Crystal	Space group	Functional	Remark	Result
BaMoAsO₆	P3̄1m	hybrid DFT (HSE06)	another spin order may be lower	total magnetic moment per formula unit 1.00 Bohr magnetons
niobium oxide phosphate	P4/n	DFT (r2SCAN)	-	total magnetic moment per formula unit 0.00 μB
samarium indium selenide SmInSe₂	R3̄m	r2SCAN+rVV10	4f moments left out	total magnetic moment 0.00 μB per formula unit
PbSn3O8	Pmmm	r2SCAN+rVV10	-	net magnetic moment 0.00 μB/formula unit
Ho2MgO4	Fd-3m	hybrid DFT (HSE06)	4f moments left out	net magnetic moment 0.00 μB/formula unit
thallium titanium tungsten selenide Tl₂TiW₂Se₆	P6̄2m	r2SCAN+rVV10	-	net moment 0.00 μB/formula unit
Cu₂SnPS₄F	P4/nmm	r2SCAN+rVV10	-	net magnetic moment 0.00 μB/formula unit
lithium rhodium arsenide Li₂RhAs	F4̄3m	DFT (PBE)	-	magnetic moment per formula unit 0.00 μB
sodium lithium technetium bromide NaLiTcBr₆	P3̄1c	r2SCAN+rVV10	-	magnetic moment 0.00 μB per formula unit
Fe₂CoNi₅ intermetallic	Pmmm	DFT (r2SCAN)	another spin order may be lower	total magnetic moment 11.16 μB per formula unit
LiSbS	P4/nmm	HSE06+D3	-	total spin moment 0.00 μB/formula unit
CdI2-type iron dibromide	-	RPBE	other calculations of this phase find no net moment	magnetic moment per formula unit 4.00 μB
mercury zinc telluride Hg₂ZnTe₃	Cc	r2SCAN+rVV10	-	magnetic moment 0.00 μB per formula unit
gadolinium zinc silicide GdZnSi	P6̄m2	DFT (PBE)	-	magnetic moment 7.22 μB per formula unit
Ba4Bi3HgO12	P4/m	r2SCAN+rVV10	-	magnetic moment 0.00 μB per formula unit
VCuCl₂F	C2/m	hybrid DFT (HSE06)	-	total spin moment 0.00 μB per formula unit
barium palladium chromium oxide BaPdCr₂O₈	P3̄	DFT (r2SCAN)	-	magnetic moment 2.00 μB per formula unit
hexagonal perovskite Ba₅Ta₄O₁₅	-	DFT (r2SCAN)	-	magnetic moment per formula unit 0.00 μB
Ni3ReTe8	P-3m1	DFT (r2SCAN)	-	magnetic moment per formula unit 0.00 μB
neptunium telluride Np₂Te₅	P4₂/nmc	optB86b-vdW	doubtful: the k-mesh, or the interpolation on it, may be too coarse; another spin order may be lower	total magnetic moment per formula unit 6.40 Bohr magnetons
Mn2FePt	P4/mmm	DFT (PBE)	-	total spin moment 7.04 μB/formula unit
lanthanum cobalt antimonide LaCoSb₂	P4/nmm	DFT (LDA)	the magnetic order is undecided	total magnetic moment 0.00 μB/formula unit
Na2PaIrO6	C2/m	DFT (r2SCAN)	-	magnetic moment 0.00 μB per formula unit
Ni₂P₂S₃Se₃	R3	hybrid DFT (HSE06)	-	net moment 0.00 μB/formula unit